First-principles data

[r2SCAN+SOC] Li3In in I4/mmm: volume of the conventional unit cell (Z = 2) = 146.2 Å³, volume per atom = 18.28 Å³
[r2SCAN] CdZnS2 in Amm2: volume of the conventional unit cell = 158.9 Å³, number of atoms in the cell = 8
[PBE] Pb4S3Se in #166: volume of the conventional unit cell (hexagonal axes) = 666.0 Å³, number of formula units Z = 3
[MACE-MPA-0 (machine-learned potential)] Ti3VPt2Si3 in P3m1: volume of the conventional unit cell (Z = 1) = 154.8 Å³
[r2SCAN] MnIr5Al6 in Cmmm: volume of the conventional unit cell = 317.5 Å³, number of atoms in the cell = 24, volume per atom = 13.23 Å³
[PBEsol] AlAs in #205: volume of the conventional unit cell (Z = 8) = 334.1 Å³
[PBE] In3AsSb2 in #44: volume of the conventional unit cell = 413.1 Å³, number of atoms in the cell = 12
[r2SCAN+rVV10] Ag2BiInS4 in #31: volume of the conventional unit cell (Z = 2) = 398.2 Å³